YPt2 in Fd-3m, (100) surface, ending in half a plane of Y over 2 Pt
functional: DFT-r2SCAN
perpendicular relaxation of the outermost yttrium atoms away from the slab's central plane: -0.24 Å

La3AgSn3 in C2/m
functional: DFT-r2SCAN
cell volume per atom: 29.8 Å3/atom

ZnAl10O16 in R3m, rhombohedral, T = 300 K
functional: DFT-r2SCAN
frequency below which phonons contribute 50% of κ_L: 97 1/cm
frequency below which phonons contribute 90% of κ_L: 226 1/cm

La2Pd3AuSi4 in P-4m2, tetragonal
functional: DFT-r2SCAN
unscreened intraband plasma energy: 4.78 eV
lowest unscreened intraband plasma energy over electric-field directions: 3.65 eV
lowest plasmon energy: 14.77 eV
LSPR quality factor −ε′/ε″ (λ = 633 nm): 0.05
solar absorptance α_s (opaque): 43 %
visible transmittance T_vis at a film thickness of 10 nm: 33 %